* 1L-ZrS2 in contact with Ta(110): r2SCAN+rVV10 (remark: the sheet didn't stay whole) unrelaxed work of adhesion 3.21 J m⁻², interlayer distance 1.90 Å, contact work function 4.93 eV, vacuum level shift on adding the 2D layer 0.186 eV
* 1L-GeS in contact with Mo(111): r2SCAN+rVV10 (remark: the sheet didn't stay whole) unrelaxed work of adhesion 4.809 J m⁻², interlayer distance 1.373 Å, contact work function 4.003 eV, vacuum level shift on adding the 2D layer 0.730 eV
* 1L-HfSe2 in contact with Nb(100): r2SCAN+rVV10 unrelaxed work of adhesion 2.317 J m⁻², interlayer distance 1.721 Å, contact work function 3.668 eV, vacuum level shift on adding the 2D layer 1.233 eV
* 1L-antimonene in contact with Al(111): r2SCAN+rVV10 unrelaxed work of adhesion 0.563 J m⁻², interlayer distance 2.78 Å, contact work function 4.075 eV
* 1L-α-In2Se3 (tetrahedral In down) in contact with Re(10-10): r2SCAN+rVV10 (remark: the sheet didn't stay whole) unrelaxed work of adhesion 4.596 J m⁻², interlayer distance 1.80 Å, contact work function 4.823 eV, vacuum level shift on adding the 2D layer 0.293 eV
* monolayer WSSe (Se side down) on Ta(110): r2SCAN+rVV10 unrelaxed work of adhesion 1.449 J m⁻², interlayer distance 2.431 Å, contact work function 4.976 eV, vacuum level shift on adding the 2D layer -0.086 eV
* 1L-SnO in contact with RhTe2: r2SCAN+rVV10 unrelaxed work of adhesion 0.347 J m⁻², interlayer distance 3.137 Å, contact work function 5.201 eV, vacuum level shift on adding the 2D layer -0.842 eV
* 1L-α-In2Se3 (tetrahedral In down) in contact with TaSe2: r2SCAN+rVV10 unrelaxed work of adhesion 0.245 J m⁻², interlayer distance 3.43 Å, contact work function 5.612 eV, vacuum level shift on adding the 2D layer 1.011 eV
* 1L-ZrS3 in contact with Pd(110): r2SCAN+rVV10 (remark: the sheet didn't stay whole) unrelaxed work of adhesion 2.264 J m⁻², interlayer distance 1.862 Å, contact work function 4.898 eV
* 1L-SnSe2 in contact with Al(100): r2SCAN+rVV10 (remark: the sheet didn't stay whole) unrelaxed work of adhesion 5.140 J m⁻², interlayer distance 1.663 Å, contact work function 4.365 eV, vacuum level shift on adding the 2D layer 0.720 eV
* 1L-WSSe (Se side down) in contact with Ru(11-20): r2SCAN+rVV10 unrelaxed work of adhesion 1.44 J m⁻², interlayer distance 2.31 Å, contact work function 4.43 eV, vacuum level shift on adding the 2D layer 0.570 eV
* 1L-InSe in contact with Ru(0001): r2SCAN+rVV10 unrelaxed work of adhesion 1.207 J m⁻², interlayer distance 2.331 Å, contact work function 5.209 eV